Calculated properties

formula  symmetry  theory  result
Ag6V2F9  C2/c, No. 15  r2SCAN+U  unit cell volume 956.1 Å³; number of atoms in the cell 68; volume per atom 14.06 Å³
KAsF6  R-3, No. 148  DFT (PBEsol)  volume of the unit cell (hexagonal axes) 411.0 Å³; number of formula units Z 3
Sc2BiSe  P-6m2, No. 187  r2SCAN meta-GGA  cell volume V 96.72 Å³; number of atoms in the cell 4; volume per atom 24.18 Å³
Sc3TiN4  Cmmm, No. 65  r2SCAN meta-GGA  volume of the conventional unit cell (16 atoms) 172.6 Å³
TaTiC2  R3m, No. 160  PET-OMat-S (machine-learned potential)  unit cell volume (hexagonal axes) 164.6 Å³; number of atoms in the cell 12
CoNiTe4  P2_1/c, No. 14  PET-OMat-S (machine-learned potential)  conventional cell volume 257.3 Å³; number of formula units Z 2; volume per atom 21.45 Å³
Ag3B2  P-3, No. 147  r2SCAN meta-GGA  volume of the conventional unit cell 279.8 Å³; number of formula units Z 4; volume per atom 13.99 Å³
Ga4SeSTe4  P1, No. 1  MACE-MPA-0 (machine-learned potential)  volume of the unit cell (10 atoms) 305.9 Å³